Simulation summary

r²SCAN predicts that solid Ni2In3 has a volumetric change from elements to compound of -11.88 %, a formation energy of -107.50 kJ/mol and a signed distance to the convex hull of competing phases (negative if stable) of -9.85 kJ/mol.

r²SCAN+rVV10 predicts that K4Te4Zr [P42/nmc, No. 137] has a C_V at 50 K of 129.6 J/(mol K), a C_V at 100 K of 185.4 J/(mol K), a C_V at 200 K of 212.4 J/(mol K), a C_V at 298 K of 218.7 J/(mol K), a C_V at 600 K of 223.2 J/(mol K) and a C_V at 1000 K of 224.1 J/(mol K).

r²SCAN gives Mg9Pd4Y11 [Cmmm, No. 65] an E above hull of 0.0 meV per atom, a cohesive energy of the solid of 3.62 eV/atom, a density of states at the Fermi level of 0.88 per eV per atom, a Sommerfeld parameter γ from the bare DOS at E_F of 50.2 mJ/(mol K²) and a calculated density of 4.41 g/cm^3.

r²SCAN predicts that CrGe3Pt4Y2 [P-4m2, No. 115] has an E above hull of 57 meV per atom, a cohesive energy of the solid of 5.49 eV/atom, a density of states at the Fermi level of 0.61 per eV per atom, a Sommerfeld parameter γ from the bare DOS at E_F of 14.3 mJ/(mol K²), a calculated density of 11.12 g/cm^3 and a formation energy per atom including spin-orbit coupling of -0.869 eV/atom.

r²SCAN gives Co9Mo52Ni14W25 metallic glass (remark: a learned potential made the glass; some cells are partly ordered) a vibrational entropy at 300 K of 4.15 k_B per atom and a zero-point energy per atom of 30.1 meV per atom.

r²SCAN predicts that GaRh2Zr2 [Immm, No. 71] has an E above hull of 73 meV per atom, a cohesive energy of the solid of 5.84 eV/atom, a density of states at the Fermi level of 0.77 per eV per atom, a Sommerfeld parameter γ from the bare DOS at E_F of 9.05 mJ/(mol K²) and a calculated density of 8.58 g/cm^3.

PBEsol+DMFT predicts that FePdPtTa [I-4m2, No. 119] (-1% biaxial strain in the (001) plane) has an electronic heat capacity coefficient of 41.20 mJ/(mol K²).

r²SCAN, harmonic gives BaPt3Zn2 [P6/mmm, No. 191] an upper-to-lower edge frequency ratio of the lowest phonon band gap (r2SCAN, 1 if no gap) of 1.24, a zero-point energy E_ZP from r2SCAN phonons of 22.6 meV per atom and a harmonic vibrational entropy at 298 K from r2SCAN of 247.8 J/(mol K).

r²SCAN gives Zr3Zn2 [C2/m] an E above hull of 54 meV per atom, a cohesive energy of the solid of 4.21 eV/atom, a density of states at the Fermi level of 0.61 per eV per atom, a Sommerfeld parameter γ from the bare DOS at E_F of 7.20 mJ/(mol K²) and a calculated density of 6.88 g/cm^3. In the lab, Zr3Zn2 (P42/mnm) shows a density of 6.6 g/cm³ (single crystal).

r²SCAN gives Ba8Ge2Zn [C2/m, No. 12] an E above hull of 57 meV per atom, a cohesive energy of the solid of 2.65 eV/atom, a density of states at the Fermi level of 0.36 per eV per atom, a Sommerfeld parameter γ from the bare DOS at E_F of 9.3 mJ/(mol K²) and a calculated density of 4.58 g/cm^3.

r²SCAN predicts that Ca2Ni3PtSi4 [P-4m2, No. 115] has an E above hull of 12 meV per atom, a cohesive energy of the solid of 4.98 eV/atom, a density of states at the Fermi level of 0.47 per eV per atom, a Sommerfeld parameter γ from the bare DOS at E_F of 11.0 mJ/(mol K²), a calculated density of 6.07 g/cm^3 and a formation energy per atom including spin-orbit coupling of -0.729 eV/atom.

r²SCAN gives ZnGeAs2 (zinc germanium arsenide) [R3m, No. 160] an E above hull of 72 meV per atom, a cohesive energy of the solid of 2.93 eV/atom, a density of states at the Fermi level of 0.12 per eV per atom, a Sommerfeld parameter γ from the bare DOS at E_F of 1.12 mJ/(mol K²) and a calculated density of 5.25 g/cm^3. Experimentally, ZnGeAs2 (I-42d) has a density of 5.26 g/cm³ (298 K, pycnometry).

r²SCAN predicts that Sr2Cu(PO4)2 [C2/m] has a C_V at 50 K of 44 J/(mol K), a C_V at 100 K of 108 J/(mol K), a C_V at 200 K of 181 J/(mol K), a C_V at 298 K of 225 J/(mol K), a C_V at 600 K of 286 J/(mol K) and a C_V at 1000 K of 308 J/(mol K).

r²SCAN predicts that FeP2Zr2 [C2/m, No. 12] has an E above hull of 79 meV per atom, a cohesive energy of the solid of 5.73 eV/atom, a density of states at the Fermi level of 0.20 per eV per atom, a Sommerfeld parameter γ from the bare DOS at E_F of 2.40 mJ/(mol K²) and a calculated density of 6.17 g/cm^3.

PBEsol+DMFT gives Nb2CrFe3 [P63/mmc] (-1.2% uniaxial strain along [0001]) an electronic heat capacity coefficient of 37.332 mJ/(mol K²).

r²SCAN predicts that LiYP4O12 (lithium yttrium polyphosphate) [C2/c, No. 15] has a C_V at 50 K of 38 J/(mol K), a C_V at 100 K of 106 J/(mol K), a C_V at 200 K of 212 J/(mol K), a C_V at 298 K of 279 J/(mol K), a C_V at 600 K of 380 J/(mol K) and a C_V at 1000 K of 419 J/(mol K).

r²SCAN predicts that RhSc2 [Fddd, No. 70] has an E above hull of 42 meV per atom, a cohesive energy of the solid of 5.19 eV/atom, a density of states at the Fermi level of 0.76 per eV per atom, a Sommerfeld parameter γ from the bare DOS at E_F of 5.40 mJ/(mol K²) and a calculated density of 5.33 g/cm^3.

PBEsol+DMFT gives LaScNi2Sn2 [P-3m1] an electronic heat capacity coefficient of 7.572 mJ/(mol K²).

r²SCAN gives La2Au4InAl3 [P-4m2] an E above hull of 20 meV per atom, a cohesive energy of the solid of 4.26 eV/atom, a density of states at the Fermi level of 0.55 per eV per atom, a Sommerfeld parameter γ from the bare DOS at E_F of 13.0 mJ/(mol K²), a calculated density of 9.68 g/cm^3 and a formation energy per atom including spin-orbit coupling of -0.817 eV/atom.

PBEsol+DMFT gives fcc rhodium (Rh) (+2% uniaxial strain along [110], other dimensions held) an electronic heat capacity coefficient of 3.866 mJ/(mol K²). Measurements on unstrained Rh (fcc, Fm-3m) find a Sommerfeld coefficient of 4.7 mJ/(mol K²).

r²SCAN gives ScCoSn [P-62m] an E above hull of 41 meV per atom, a cohesive energy of the solid of 4.44 eV/atom, a density of states at the Fermi level of 0.40 per eV per atom, a Sommerfeld parameter γ from the bare DOS at E_F of 2.85 mJ/(mol K²), a calculated density of 7.04 g/cm^3 and a formation energy per atom including spin-orbit coupling of -0.434 eV/atom.

PBEsol+DMFT predicts that CrIr3 [Pm-3m] has an electronic heat capacity coefficient of 17.544 mJ/(mol K²).

r²SCAN predicts that Ni3Sn4 with 1 of 9 Ni atoms replaced by Pt and 6 of 12 Sn atoms by Al (remark: it fails the test of stability) has a volumetric change from elements to compound of -5.46 %, a formation energy of -0.367 eV/atom and a signed distance to the convex hull of competing phases (negative if stable) of 0.15 eV/atom.

PBEsol+DMFT gives a film, in (100) orientation, of BaCoMnP2 (about 8 Å thick, with Ni for the outermost Mn) an electronic heat capacity coefficient of 13.555 mJ/(mol K²).

r²SCAN+rVV10, harmonic predicts that F40PSb7 [P-1, No. 2] (remark: relaxed again to a volume 10% smaller than its try's) has an upper-to-lower edge frequency ratio of the lowest phonon band gap (r2SCAN, 1 if no gap) of 1.06, a zero-point energy E_ZP from r2SCAN phonons of 61.0 meV per atom and a harmonic vibrational entropy at 298 K from r2SCAN of 1176 J/(mol K).

PET-OMAD-S (machine-learned potential) predicts that AlRuSc2 [Fm-3m, No. 225] has a minimum optical phonon frequency ω_min at the Γ point (imaginary modes negative) of 132.8 cm^-1, a directionally averaged linear coefficient of thermal expansion (CTE) at 300 K of 10.43 ppm/K, a Grüneisen γ(300 K) of 1.601, a molar heat capacity at constant pressure and 300 K of 92.92 J/(mol K) and an entropy at 298.15 K of 119.44 J/(mol K).

PBEsol+DMFT gives As2CuNa2Ni [P-6m2, No. 187] an electronic heat capacity coefficient of 8.874 mJ/(mol K²).

r²SCAN predicts that P3Sc3Y [P213, No. 198] has an E above hull of 112 meV per atom, a cohesive energy of the solid of 5.21 eV/atom, a density of states at the Fermi level of 0.93 per eV per atom, a Sommerfeld parameter γ from the bare DOS at E_F of 15.33 mJ/(mol K²) and a calculated density of 3.97 g/cm^3.

PBEsol+DMFT gives MoNNb [P4/nmm, No. 129] an electronic heat capacity coefficient of 2.085 mJ/(mol K²).

r²SCAN predicts that NbPSi [P4/nmm, No. 129] has an E above hull of 16 meV per atom, a cohesive energy of the solid of 5.55 eV/atom, a density of states at the Fermi level of 0.23 per eV per atom, a Sommerfeld parameter γ from the bare DOS at E_F of 1.59 mJ/(mol K²) and a calculated density of 5.54 g/cm^3.

r²SCAN gives LiRbS [P4/nmm, No. 129] a C_V at 50 K of 22.5 J/(mol K), a C_V at 100 K of 43.5 J/(mol K), a C_V at 200 K of 62.4 J/(mol K), a C_V at 298 K of 68.7 J/(mol K), a C_V at 600 K of 73.2 J/(mol K) and a C_V at 1000 K of 74.1 J/(mol K).

r²SCAN gives pseudolyonsite (copper(II) orthovanadate) (Cu3V2O8) a 50 K vibrational entropy of 16 J/(mol K), a 100 K vibrational entropy of 64 J/(mol K), a 200 K vibrational entropy of 166 J/(mol K), a 298 K vibrational entropy of 254 J/(mol K), a 600 K vibrational entropy of 443 J/(mol K) and a 1000 K vibrational entropy of 601 J/(mol K).